Simulation summary

With r²SCAN+rVV10, we obtain for La7Co2Bi3 (Cmmm) an E_hull of 77 meV/atom, an E_coh of 4.57 eV atom⁻¹, an electronic density of states at the Fermi level N(EF) of 0.63 per eV per atom, a γ_bare of 17.8 mJ/(mol K²), a mass density of 7.93 g/cm³ and a ΔEf with SOC of -0.617 eV atom⁻¹.
With DFT (r2SCAN), we obtain for LaPd9Au3 (C2/m) an E_hull of 52 meV/atom, an E_coh of 4.21 eV atom⁻¹, an electronic density of states at the Fermi level N(EF) of 0.83 per eV per atom, a γ_bare of 25.5 mJ/(mol K²), a mass density of 12.44 g/cm³ and a ΔEf with SOC of -0.289 eV atom⁻¹.
With a learned potential, harmonic, on a structure that the potential relaxed and DFT didn't, we obtain for CaSO4 (calcium sulphate) (P21/c) a S_vib (298 K, MLIP) of 113.4 J/(mol K). In the lab, CaSO4 (anhydrite (insoluble), Cmcm) shows a standard entropy of 25.5 cal/(mol K) (298 K).
Calculations on BaRh2Ge4S6 (Pbca) with DFT (r2SCAN) yield a vibrational contribution to the entropy at 50 K of 29 J/(mol K), a vibrational contribution to the entropy at 100 K of 105 J/(mol K), a vibrational contribution to the entropy at 200 K of 256 J/(mol K), a vibrational contribution to the entropy at 298 K of 367 J/(mol K), a vibrational contribution to the entropy at 600 K of 581 J/(mol K) and a vibrational contribution to the entropy at 1000 K of 744 J/(mol K).
Calculations on HfFe2Al (Fm-3m) (uniaxial strain ε = +2% along [110]) with PBEsol+DMFT yield a γ of 25.968 mJ/(mol K²).
With DFT (r2SCAN), we obtain for Ca3Co(CN)3 (P63/m) a vibrational contribution to the entropy at 50 K of 16 J/(mol K), a vibrational contribution to the entropy at 100 K of 58 J/(mol K), a vibrational contribution to the entropy at 200 K of 140 J/(mol K), a vibrational contribution to the entropy at 298 K of 206 J/(mol K), a vibrational contribution to the entropy at 600 K of 346 J/(mol K) and a vibrational contribution to the entropy at 1000 K of 462 J/(mol K).
With DFT (r2SCAN), we obtain for Rh2Sn (Pnma) a vibrational contribution to the entropy at 50 K of 11.1 J/(mol K), a vibrational contribution to the entropy at 100 K of 37.8 J/(mol K), a vibrational contribution to the entropy at 200 K of 79.8 J/(mol K), a vibrational contribution to the entropy at 298 K of 107.7 J/(mol K), a vibrational contribution to the entropy at 600 K of 158.7 J/(mol K) and a vibrational contribution to the entropy at 1000 K of 196.8 J/(mol K).
Calculations on SrCoP (P213) with DFT (r2SCAN) yield an E_hull of 135 meV/atom, an E_coh of 4.04 eV atom⁻¹, an electronic density of states at the Fermi level N(EF) of 0.31 per eV per atom, a γ_bare of 2.19 mJ/(mol K²) and a mass density of 5.18 g/cm³.
With r²SCAN, quasi-harmonic to first order, at constant pressure, with the electrons' part, if any, we obtain for KNa4Ca4(AsO4)4F (I-4) a Cp(300 K) from r2SCAN of 603 J/(mol K).
Calculations on CdAlAsTe (R3m) with DFT (r2SCAN) yield an entropy at 298.15 K of 147.48 J/(mol K).
Calculations on ScRh2Ge2 (I4/mmm) with DFT (r2SCAN) yield an E_hull of 84 meV/atom, an E_coh of 5.34 eV atom⁻¹, an electronic density of states at the Fermi level N(EF) of 0.48 per eV per atom, a γ_bare of 5.60 mJ/(mol K²) and a mass density of 7.94 g/cm³.
With DFT (r2SCAN), we obtain for MgHf2Zr3 (P4/mmm) an E_hull of 51 meV/atom, an E_coh of 5.22 eV atom⁻¹, an electronic density of states at the Fermi level N(EF) of 1.05 per eV per atom, a γ_bare of 14.76 mJ/(mol K²), a mass density of 7.88 g/cm³ and a ΔEf with SOC of 0.023 eV atom⁻¹.
With DFT (r2SCAN), we obtain for amorphous Co67B28C5 (at.%) (remark: a learned potential made the glass) a lattice vibrational entropy at 300 K of 2.66 k_B per atom and a ZPE of 57.5 meV/atom.
With PBEsol+DMFT, we obtain for TaPd2Al (P4/mmm) a γ of 4.916 mJ/(mol K²).
Calculations on TaVCrRu (F-43m) with DFT (r2SCAN) yield an E_hull of 82 meV/atom, an E_coh of 5.81 eV atom⁻¹, an electronic density of states at the Fermi level N(EF) of 0.32 per eV per atom, a γ_bare of 3.04 mJ/(mol K²), a mass density of 11.4 g/cm³ and a ΔEf with SOC of -0.214 eV atom⁻¹.
With r²SCAN, harmonic, we obtain for Ba3SiO5 (tribarium silicate) (I4/mcm) an upper bound over lower bound of the lowest forbidden phonon frequency range (DFT-r2SCAN, 1 if there is none) of 1.16, a r2SCAN zero-point vibrational energy of 57.2 meV/atom and a vibrational entropy S_vib at 298 K (r2SCAN) of 248.4 J/(mol K).
With DFT (r2SCAN), we obtain for CaRu2O6 (P-31m) a vibrational contribution to the entropy at 50 K of 9.9 J/(mol K), a vibrational contribution to the entropy at 100 K of 37.8 J/(mol K), a vibrational contribution to the entropy at 200 K of 104.4 J/(mol K), a vibrational contribution to the entropy at 298 K of 164.7 J/(mol K), a vibrational contribution to the entropy at 600 K of 297.9 J/(mol K) and a vibrational contribution to the entropy at 1000 K of 407.7 J/(mol K).
With r²SCAN+rVV10, we obtain for Tb3SiBr3 (I4132) an E_hull of 0.0 meV/atom, an electronic density of states at the Fermi level N(EF) of 0.31 per eV per atom, a γ_bare of 5.04 mJ/(mol K²) and a mass density of 6.51 g/cm³.
With PBEsol+DMFT, we obtain for ZrVS2 (Pmma) (on the lattice of ZrTiS2) a γ of 23.484 mJ/(mol K²).
With PBEsol+DMFT, we obtain for Ni2AgAl5 (P2) a γ of 6.544 mJ/(mol K²).
Calculations on PaIrAl (P-62m) with DFT (r2SCAN) yield an E_hull of 0.0 meV/atom, an E_coh of 6.66 eV atom⁻¹, an electronic density of states at the Fermi level N(EF) of 0.49 per eV per atom, a γ_bare of 3.48 mJ/(mol K²), a mass density of 12.96 g/cm³ and a ΔEf with SOC of -1.002 eV atom⁻¹.
Calculations on Co2NiGa3 (P-3m1) with DFT (r2SCAN) yield an E_hull of 23 meV/atom, an E_coh of 4.02 eV atom⁻¹, an electronic density of states at the Fermi level N(EF) of 0.26 per eV per atom, a γ_bare of 3.72 mJ/(mol K²) and a mass density of 8.98 g/cm³.
Calculations on Cu2PdSe3 (C2/m) with DFT (r2SCAN) yield an E_hull of 72 meV/atom, an E_coh of 3.44 eV atom⁻¹, an electronic density of states at the Fermi level N(EF) of 0.69 per eV per atom, a γ_bare of 9.78 mJ/(mol K²) and a mass density of 6.75 g/cm³.
Calculations on MnP-type iron monoarsenide (FeAs) (Pnma) with DFT (r2SCAN) yield an E_hull of 0.0 meV/atom, an E_coh of 3.87 eV atom⁻¹, an electronic density of states at the Fermi level N(EF) of 0.07 per eV per atom, a γ_bare of 0.36 mJ/(mol K²) and a mass density of 7.75 g/cm³. In the lab, it shows a density of 7.85 g/cm³ (orthorhombic).